Simulation summary

| formula | space group | theory | remark | total spin moment per formula unit [μB] |
|---|---|---|---|---|
| NaSrSbSe3 | No. 1 | r2SCAN+rVV10 | - | 0.00 |
| Ti3Pb | No. 194 | r2SCAN meta-GGA | - | 0.00 |
| CrFe4Al6 | No. 71 | DFT (PBEsol) | another spin order may be lower | 5.02 |
| WReS3Te | No. 156 | r2SCAN+rVV10 | another spin order may be lower | 0.71 |
| Rb2ScInO4 | No. 164 | HSE06 hybrid DFT | - | 0.00 |
| EuNi | No. 63 | optPBE-vdW | another spin order may be lower | 6.94 |
| VTaO4 | No. 31 | DFT-LDA | another spin order may be lower | 1.77 |
| Y2B3C5 | No. 26 | DFT (PBE) | - | 0.00 |
| Mg2GeSe4 | Pnma | r2SCAN meta-GGA | - | 0.00 |
| HgV2P4O14 | No. 2 | PBE+U | - | 4.0 |
| La5Se4S4 | No. 82 | r2SCAN+rVV10 | the magnetic order is undecided | 1.00 |
| SrCuAsF7 | Pc | r2SCAN meta-GGA | - | 0.00 |
| Co3C | Pnma | r2SCAN meta-GGA | - | 3.93 |
| LiGd2FeO6 | R-3 | r2SCAN+U | - | 0.00 |
| Ba6TeO6(O2)3 | R-3 | r2SCAN meta-GGA | - | 0.00 |
| zircon-type scandium orthovanadate | No. 141 | r2SCAN meta-GGA | - | 0.00 |